indium arsenide, germanium incorporated on the arsenic sublattice by r2SCAN+rVV10 with HSE06 band edges -> unpaired electrons (charge 0) 1, unpaired electrons (charge -1) 0.00
Al2Sr3P4 [C2/c], interstitial phosphorus by r2SCAN with HSE06 band edges -> unpaired electrons (charge +1) 0.00, unpaired electrons (charge 0) 1, unpaired electrons (charge -1) 0.00
Zn3SeS2 [Cc], interstitial selenium by r2SCAN with HSE06 band edges -> unpaired electrons (charge +2) 0.00, unpaired electrons (charge +1) 1, unpaired electrons (charge 0) 0.00, unpaired electrons (charge -2) 0.00
Ba3BO3As [P63/mmc], carbon incorporated on the arsenic sublattice by r2SCAN with HSE06 band edges -> unpaired electrons (charge +2) 3, unpaired electrons (charge +1) 2, unpaired electrons (charge 0) 1, unpaired electrons (charge -1) 0.00
molybdenum disulfide [P63/mmc], fluorine incorporated on the sulfur sublattice by r2SCAN+rVV10 with HSE06 band edges (remark: The perfect crystal gains by a distortion that a defect or a carrier set off in another calculation, so it is probably unstable at 0 K, and these numbers are for the undistorted form) -> unpaired electrons (charge +1) 0.00, unpaired electrons (charge 0) 1, unpaired electrons (charge -1) 0.00
tetradymite-type Bi2Te2Se [R-3m], manganese incorporated on the bismuth sublattice by r2SCAN+rVV10 with HSE06 band edges -> unpaired electrons (charge +1) 3, unpaired electrons (charge 0) 4, unpaired electrons (charge -1) 5